First-principles data

HSE06 with spin–orbit coupling predicts that the AlAs/In0.25Al0.125Ga0.625P heterojunction, strained to GaAs (001) has a band offset CBM(In0.25Al0.125Ga0.625P) − CBM(AlAs) of 0.0788 eV, a band offset VBM(AlAs) − VBM(In0.25Al0.125Ga0.625P) of -0.0978 eV, a calculated energy gap of AlAs of 1.97 eV and a calculated energy gap of In0.25Al0.125Ga0.625P of 1.95 eV.
r2SCAN+SOC predicts that MnAl2 in P4/mmm, tetragonal has a magnetic moment of 0.6 μB per atom.
r²SCAN gives Fe3Co3Pd2 in P4mm, tetragonal (at 12 GPa) an average DOS within approximately ±0.2 eV of the Fermi level of 0.446 states/eV per atom, a spin polarization near the Fermi level of -44.75 % and a highest spin moment of any atom of 3.077 μ_B.
r2SCAN+rVV10 gives IrV2Se6 in P-1, triclinic an exfoliation energy per unit area of 20.6 meV/Å^2, an energy per atom required to isolate a layer from the bulk of 70 meV/atom, an exfoliation energy from a more stable stacking of 21.3 meV/Å^2, a monolayer density of states at the Fermi level of 0.11 per eV per atom and a valence–conduction band overlap in the monolayer of 0.18 eV.
HSE06+D3 gives α-BeH2 in Ibam, orthorhombic a shear modulus (isotropic average) of 30.2 GPa, a polycrystalline elastic modulus E of 68.1 GPa, an orientation-averaged Poisson's ratio of 0.128, an elastic stiffness constant C11 of 62.2 GPa, an elastic stiffness constant C12 of 2.8 GPa and an elastic stiffness constant C13 of 2.8 GPa.
r²SCAN predicts that Ca3Zn3Al8 in Immm, orthorhombic has a heat of formation of -0.2 eV per atom.
r²SCAN gives Pd2PtB in Imm2 a mean Bader atomic volume of palladium of 14.9 Å³, a mean Bader atomic volume of platinum of 17.2 Å³ and a mean Bader atomic volume of boron of 6.0 Å³.
HSE predicts that Mn2CrGeS6 in R3, rhombohedral (+4.5% uniaxial strain along [0001]) has a calculated electronic band gap of 0.0 eV.
r2SCAN+rVV10 gives Ba3NI3 in C2/m, monoclinic an electron DOS mass m_de of 0.38 mₑ, a CB effective density of states at room temperature of 5.8e+18 cm⁻³, an energy separation between the two lowest conduction bands of 0.52 eV, a hole effective mass of 5.8 mₑ, a density-of-states mass m_d* for holes of 5.8 mₑ and an effective density of states for holes at room temperature of 3.5e+20 cm⁻³.
r²SCAN predicts that La2Au5Al5 in Pmmm, orthorhombic has an elastic stiffness C44 of 46.3 GPa, an elastic stiffness C55 of 55.4 GPa and an elastic stiffness C66 of 54.4 GPa.
HSE gives langasite-type Sr3Ga3TaSi2O14 a calculated electronic band gap of 5.8 eV.
RS-DDH gives C13H10N4S5 in C2 a calculated E_g (direct) of 1.740 eV.
r2SCAN+rVV10 gives C16H13BrO2 in P21, monoclinic a Br 4p PDOS per atom integrated over occupied states of 5.0 and a bromine 4p band centre (filled states only, valence band top at zero) of -2.77 eV.
r²SCAN predicts that the (112) surface of DyRu2SiC in Cmcm (ending in Ru over Si) has a Ru surface-atom displacement along the outward normal, referenced to the slab center of -0.10 Å.
r²SCAN gives Cu2ZnSnS4 in P-42c a Cu 3d PDOS per atom integrated over occupied states of 9.7, a copper 3d band centre (filled states only, valence band top at zero) of -1.87 eV, a Zn 3d PDOS per atom integrated over occupied states of 10, a zinc 3d band centre (filled states only, valence band top at zero) of -7.40 eV, a Sn 5s PDOS per atom integrated over occupied states of 1.2 and a tin 5s band centre (filled states only, valence band top at zero) of -9.21 eV.
r²SCAN predicts that Fe3AlC in R-3m, rhombohedral has an electric field gradient V_zz at C of 0.07 ×10²¹ V/m² and a (V_xx − V_yy)/V_zz at the C site of 0.00.
r²SCAN predicts that Al6BSb7 in R3m has an average DOS within approximately ±0.4 eV of the Fermi level of 0.057 states/eV per atom.
r2SCAN+rVV10 predicts that CrNbSe4S in P21/m (at 600 K) has a frequency at which the normalised accumulated lattice thermal conductivity for 100 nm crystallites reaches 50% of 61 1/cm and a frequency at which the normalised accumulated lattice thermal conductivity for 100 nm crystallites reaches 90% of 127 1/cm.
r²SCAN gives Sc4SnSbO in Cmcm, orthorhombic a volume per atom of 20 Å^3/atom.
r²SCAN predicts that Ni2RhSb in I-4m2, tetragonal has an electric field gradient V_zz at Rh of 2.48 ×10²¹ V/m², a (V_xx − V_yy)/V_zz at the Rh site of 0.00, an electric field gradient V_zz at Sb of -4.28 ×10²¹ V/m², a (V_xx − V_yy)/V_zz at the Sb site of 0.00, a magnitude of e²qQ/h at the Sb site of 56.2 MHz and a frequency of the uppermost Sb NQR line of 16.9 MHz.
r²SCAN predicts that Sr2InRuO6 in Fm-3m, cubic has a largest on-site spin moment (sphere-integrated) of 1.57 μ_B.
r²SCAN gives Mn4Se3S2 in C2/m, monoclinic a density of states at the Fermi level of 0.32 per eV per atom.
HISS predicts that ZrRuPtZn in Pmmm, orthorhombic has a volume per atom of 15 Å^3/atom.
GGA-PBEsol predicts that Sr2BiTaO6 in Amm2, orthorhombic has a volume per atom of 23 Å^3/atom.
r2SCAN+rVV10 predicts that 237Np Mössbauer spectroscopy of Cs3KNp2Se6 in C2/m, monoclinic has a Np Mössbauer shift δ (w.r.t. NpAl2) of 1 mm/s.
r2SCAN with HSE06 band edges gives a C substitutional on O in Na14Cd2O9 in P-3, trigonal (site 6g at 0.04 0.69 0.66, in the growth that favours it most) (remark: further charges may be stable) a defect formation energy with E_F halfway between the VBM and CBM of 4.61 eV.
r²SCAN gives NpMoO4(OH)2 in P-1, triclinic an effective density of states for holes at room temperature of 2.5e+20 cm⁻³, an energy separation to the next valence band of the same spin of 0.12 eV and an E_VBM − E_VBM(opposite spin) of 1.59 eV.
r2SCAN with spin–orbit coupling gives Li4Al3Ge3O12I in P-43n a spin-splitting energy ΔE (VB) of 0.00 meV and a conduction band spin-splitting energy of 0.00 meV.
r2SCAN+U predicts that alpha-MnMoO4 in C2/m (remark: not an altermagnet) has a maximum spin polarization of the current over all directions of 0.00 %, a maximum altermagnetic spin splitting of 0.00 eV and an average altermagnetic spin splitting of 0.000 eV.
r²SCAN gives Rb2SiF6 in Fm-3m, cubic a rigidity modulus of 9.4 GPa, a Young's modulus E of 24.7 GPa, a Poisson ratio (ν) of 0.31, a crystallographic density D_x of 3.50 g/cc, a bulk modulus of 22.1 GPa and a universal elastic anisotropy (A_U) of 0.04. When Rb2SiF6 (Fm-3m) is measured, the density is 3.332 g/cm³ (293 K).
r2SCAN+rVV10 shifted to the HSE06 gap gives CsAuSeS2 in C2/c, monoclinic a calculated E_onset − E_g of 0.26 eV, a photon energy hν at the 10 per micron onset of direct absorption of 3.31 eV, an absorption coefficient at 589 nm from direct transitions of 0.00 per μm and a limiting efficiency of a 0.5-micrometre-thick solar cell based on the direct absorption spectrum of 7.3 %.
r2SCAN+rVV10 shifted to the HSE06 gap predicts that C12H10Mn2N4O10 in P21/c, monoclinic has a n_∞ of 1.70, an ε_∞ of 2.89, a RI at 589 nm of 1.73, a long-wavelength birefringence of 0.254, a birefringence (λ = 589 nm) of 0.278 and a ν_d of 25.